epsilon-Au₃In was studied in PET-OMat-S (machine-learned potential), where its unit cell volume (8 atoms) equals 150.9 Å³. Cd6 S1 Se4 Te1 (Cm) was studied in r2SCAN, where its unit cell volume equals 703.4 Å³ and its number of formula units Z equals 2. Within PBEsol, BaCaLa2Ir (P4/mmm) is found to have a conventional cell volume of 184.4 Å³ and a number of atoms in the cell of 5. Within r2SCAN, BaSiTeO6 (P312) is found to have a unit-cell volume of 125.6 Å³ and a number of formula units Z of 1.